formula & space group & method & remark & result & observed \\
\hline
Lu2NiMnO6 & P21/c & HSE06 & without scattering by spins & lattice thermal conductivity along a at 300 K by the Boltzmann equation in HSE06 6.07 W/(m K); lattice thermal conductivity along b at 300 K by the Boltzmann equation in HSE06 6.33 W/(m K); lattice thermal conductivity along c at 300 K by the Boltzmann equation in HSE06 5.54 W/(m K); mean lattice thermal conductivity with one isotope of each element at 300 K by the Boltzmann equation in HSE06 6.04 W/(m K); lattice thermal conductivity in its best direction at 300 K by the Boltzmann equation in HSE06 6.33 W/(m K) & - \\
PrGaO3 & R-3c & HSE06 & - & lattice thermal conductivity along a at 300 K by the Boltzmann equation in HSE06 2.82 W/(m K); lattice thermal conductivity along b at 300 K by the Boltzmann equation in HSE06 2.82 W/(m K); lattice thermal conductivity along c at 300 K by the Boltzmann equation in HSE06 2.90 W/(m K); free path beyond which half of the heat is carried at 300 K by the Boltzmann equation in HSE06 1.9 nm; mean lattice thermal conductivity with one isotope of each element at 300 K by the Boltzmann equation in HSE06 2.86 W/(m K); share of the heat-carrying phonons' scattering that is by four-phonon collisions at 300 K by the Boltzmann equation in HSE06 20.9 % & - \\
TmAgW2O8 & C2/m & HSE06 & - & lattice thermal conductivity along a at 300 K by the Boltzmann equation in HSE06 1.56 W/(m K); lattice thermal conductivity along b at 300 K by the Boltzmann equation in HSE06 1.35 W/(m K); lattice thermal conductivity along c at 300 K by the Boltzmann equation in HSE06 1.56 W/(m K); free path beyond which half of the heat is carried at 300 K by the Boltzmann equation in HSE06 5.3 nm; mean lattice thermal conductivity with one isotope of each element at 300 K by the Boltzmann equation in HSE06 1.50 W/(m K); share of the heat-carrying phonons' scattering that is by four-phonon collisions at 300 K by the Boltzmann equation in HSE06 12.5 % & - \\
CsLiGa2S2Cl4 & P31 & HSE06 & - & lattice thermal conductivity along a at 300 K by the Boltzmann equation in HSE06 0.32 W/(m K); lattice thermal conductivity along b at 300 K by the Boltzmann equation in HSE06 0.32 W/(m K); lattice thermal conductivity along c at 300 K by the Boltzmann equation in HSE06 0.35 W/(m K); free path beyond which half of the heat is carried at 300 K by the Boltzmann equation in HSE06 10.2 nm; mean lattice thermal conductivity with one isotope of each element at 300 K by the Boltzmann equation in HSE06 0.33 W/(m K); share of the heat-carrying phonons' scattering that is by four-phonon collisions at 300 K by the Boltzmann equation in HSE06 23.9 % & - \\
SrHfO3 & Pnma & HSE06 & - & lattice thermal conductivity along a at 300 K by the Boltzmann equation in HSE06 4.48 W/(m K); lattice thermal conductivity along b at 300 K by the Boltzmann equation in HSE06 4.45 W/(m K); lattice thermal conductivity along c at 300 K by the Boltzmann equation in HSE06 4.33 W/(m K); free path beyond which half of the heat is carried at 300 K by the Boltzmann equation in HSE06 16.3 nm; mean lattice thermal conductivity with one isotope of each element at 300 K by the Boltzmann equation in HSE06 4.44 W/(m K); share of the heat-carrying phonons' scattering that is by four-phonon collisions at 300 K by the Boltzmann equation in HSE06 10.5 % & thermal conductivity 4.54 W/(m K) (orthorhombic perovskite, ceramic, 298 K, 91% dense, laser flash), thermal conductivity 5.2 W/(m K) (perovskite, polycrystal, 298 K) \\